Calculated properties

Within BEEF-vdW against the same mixture, Y2RhH2 [I4/mmm] (compare: mixture) is found to have a BEEF-vdW energy relative to the mixture of competing phases of 42 meV/atom.